crystal  symmetry  functional  computed least direct gap [eV]  density [g/cm³]  energy above competing phases [meV/atom]
SiICl  P2₁/m  HSE06+D3  2.10  3.34  66